crystal & symmetry & system & theory & remark & result \\
\hline
TiVS3 & P2_1/m & - & DFT (r2SCAN) & - & plasma frequency 0.88 eV; rms Fermi velocity 1.63 ×10⁵ m/s; resistivity times mean free path 115 ×10⁻¹⁶ Ω m²; lowest plasma frequency 0.50 eV; highest plasma frequency 1.23 eV; resistivity times mean free path along best axis 62.1 ×10⁻¹⁶ Ω m² \\
CoNi8 & I4/mmm & - & DFT (r2SCAN) & - & volume 11 Å³ per atom \\
Mn7HfO12 & Pa-3 & - & r²SCAN+U & - & density 5.62 g/cm³; energy above competing phases 46 meV/atom; states at Fermi level 0.14 per eV per atom \\
CaSn2Bi2 & R-3m & - & r²SCAN+rVV10 & - & sunlight absorbed by an opaque piece 42 %; daylight through a 10 nm film 11 %; width of hyperbolic range 0.00 eV; mean interband ε2 from 800 to 2500 nm 24 \\
Fd-3m LuRh2(111) on F-43m CdTe(110) & - & - & r²SCAN+rVV10 & - & shortest distance across 2.53 Å; interface dipole -0.29 eV \\
wurtz-stannite MgCu2SiSe4 & - & Ni_Cu defect, 1 in 8 & r²SCAN+rVV10 & doubtful: it includes the strain energy of another functional's geometry & substitution energy 0.6 eV \\
AgPb2Br5 & C2/c & electron transport & HSE06 + SOC & - & Seebeck coefficient at 900 K (doping 1e+18 per cm³) -725 μV/K; Seebeck coefficient at 900 K (doping 1e+19 per cm³) -527 μV/K; Seebeck coefficient at 900 K (doping 1e+20 per cm³) -328 μV/K; Seebeck coefficient at 900 K (doping 1e+21 per cm³) -128 μV/K \\
Lu3Y13O24 & P1 & - & DFT (r2SCAN) & without LO-TO splitting & highest zone-center phonon 600 cm⁻¹ \\
LiTaO3 (lithium tantalate) & Pnma & valence-band holes & r²SCAN + SOC & - & Seebeck coefficient at 900 K (doping 1e+18 per cm³) 835 μV/K; Seebeck coefficient at 900 K (doping 1e+19 per cm³) 637 μV/K; Seebeck coefficient at 900 K (doping 1e+20 per cm³) 439 μV/K; Seebeck coefficient at 900 K (doping 1e+21 per cm³) 243 μV/K \\
perovskite potassium zinc fluoride & Pm-3m & -1.5% biaxial strain in the (001) plane & DFT (PBEsol) & - & lowest optical phonon at the zone centre (negative if imaginary) 123.8 cm⁻¹ \\
BaGa2Sb2O7 & R32 & - & DFT (r2SCAN) & - & density 4.84 g/cm³ \\
P21/c NdPO4(010) on Fd-3m Si(110) & - & - & r²SCAN+rVV10 with HSE06 band edges & 4f levels left out & valence offset (film less substrate) -3.66 eV; conduction offset (film less substrate) 2.74 eV \\
VMoIrPt & Pmmm & - & DFT (r2SCAN) & - & elastic constant (C11) 440 GPa; elastic constant (C12) 261 GPa; elastic constant (C13) 197 GPa; elastic constant (C22) 438 GPa; elastic constant (C23) 194 GPa; elastic constant (C33) 511 GPa \\
Ag4Zn2Si2Se5S3 & P1 & - & DFT (r2SCAN) & - & electron effective mass 0.17 electron masses \\
(NH4)3CsGe4Br12 & R3 & - & hybrid DFT (HSE06) & - & calculated band gap 2.1 eV \\
Mg2ZnSe2S & Cmc2_1 & - & DFT (r2SCAN) & - & strongest Raman line 225 cm-1; strongest Raman line percent of area 17; strongest Raman line efficiency 17 ×10⁻⁹ per cm per sr; total Raman efficiency 100 ×10⁻⁹ per cm per sr; mean electronic permittivity 4.62 \\